compound; symmetry; method; remark; result
O5Y2Zr; C2/c; r²SCAN, harmonic; -; "lowest optical phonon at Γ (negative if imaginary) by r2SCAN 54 cm⁻¹; highest phonon at Γ without the LO shift by r2SCAN 736 cm⁻¹; lowest phonon among the waves that double the cell (negative if imaginary) by r2SCAN -88 cm⁻¹; most imaginary phonon (negative, or 0 if there is none) by r2SCAN -88 cm⁻¹; top of the phonon spectrum by r2SCAN 741 cm⁻¹"
NpO6Sr2Ti; C2/m; r²SCAN+U; -; "theoretical least direct gap 2.06 eV; theoretical band gap with spin-orbit coupling 1.87 eV"
SiSn3Zr5; P63/mcm; DFT (r2SCAN); -; "field gradient Vzz (Sn) -11.6 ×10²¹ V/m²; field gradient's asymmetry (Sn) 0.65; field gradient Vzz (Si) 3.90 ×10²¹ V/m²; field gradient's asymmetry (Si) 0.00"
Nb2FeAl3; P63/mmc; DFT (r2SCAN); metallic, and in good metals electrons carry most of the heat; "bulk over shear modulus 1.43; longitudinal sound speed 7.18 km/s; transverse sound speed 4.31 km/s; mean sound speed 4.77 km/s; Debye temperature 575 K; minimum lattice thermal conductivity 1.4 W/(m K)"